First-principles data

At the PET-OMAD-S (machine-learned potential) level, a Na(Zr) center in B1 zirconium carbide (substituted fraction x = 1/16) shows a substitution energy of 7.0 eV.
According to r²SCAN, CeCu2S5Sr2 (space group C2/m) has a field gradient Vzz (Sr) of 4.08 ×10²¹ V/m², a field gradient's asymmetry (Sr) of 0.16, a quadrupole coupling size (Sr) of 30.1 MHz, a highest NQR line (Sr) of 5.00 MHz, a field gradient Vzz (Cu) of 1.74 ×10²¹ V/m² and a field gradient's asymmetry (Cu) of 0.22.
At the r2SCAN+rVV10 with HSE06 band edges level, Cmc21 Si2N2O(110) on 4H SiC(11-20) shows a valence offset (film less substrate) of -1.95 eV and a conduction offset (film less substrate) of 1.56 eV.
According to r2SCAN+U, MnO(PO4) (space group C2/c) has a net moment of 0.0 μB per atom.
At the HSE06 level, a Ru(In) center in O60In40 glass (averaged over sites) (remark: this method failed its lab check; a learned potential made the glass; only 3 of 6 sites gave a value) shows an effective correlation energy U (charge 0) of 0.61 eV.
At the r²SCAN level, Ba4HfO12Ru3 (space group R-3m) shows a volume of 14 Å³ per atom.
According to r²SCAN, Zr2FePdSb2 (space group I-42d) (at 600 K) has a median free path (heat carriers) of 24 nm, a median speed (heat carriers) of 2.7 km/s and a median lifetime (heat carriers) of 7.9 ps.
According to r2SCAN+rVV10, Ba8RhAu2 (space group C2/m) has a mean Bader basin volume (Ba) of 51.7 Å³, a mean Bader basin volume (Rh) of 44.9 Å³ and a mean Bader basin volume (Au) of 45.6 Å³.
At the rev-vdW-DF2 level, GaPdSr2 (space group R3m) shows a net moment of 0.0 μB per atom.
At the r2SCAN+rVV10 level, Cl4InNaZn (space group P21/m) shows a mean Bader charge (Na) of 0.89 e, a mean Bader charge (Zn) of 1.14 e, a mean Bader charge (In) of 0.84 e and a mean Bader charge (Cl) of -0.72 e.
According to r2SCAN+U, CoCs2O4Si (space group Cmc21) (evaluated at temperature T = 300 K) has a median speed (heat carriers along the best direction) of 1.6 km/s and a median lifetime (heat carriers along the best direction) of 6.4 ps.
According to r2SCAN+rVV10, Cs2I5OPa (space group I4mm) has an electrons per atom (filled shells, O 2p) of 4.3, a band centre from the valence band top (filled shells, O 2p) of -3.12 eV, an electrons per atom (filled shells, I 5p) of 5.3 and a band centre from the valence band top (filled shells, I 5p) of -1.30 eV.
According to r²SCAN, O4PtV (space group I41md) has an energy of formation of -1.7 eV per atom.
At the r²SCAN level, La2Zn4AlSi3 (space group P-4m2) shows a resistivity times mean free path along worst axis of 29.5 ×10⁻¹⁶ Ω m².
According to r²SCAN, C3V5Zn2 (space group R-3m) has a mean Bader basin volume (V) of 9.3 Å³, a mean Bader basin volume (Zn) of 17.2 Å³ and a mean Bader basin volume (C) of 10.5 Å³.
At the r2SCAN+rVV10 level, GaInS5Sn2 (space group Cmc21) shows an electron mass (along c) of 0.33 m_e, an electron mass (along a) of 0.56 m_e and an electron mass (along b) of 2.9 m_e.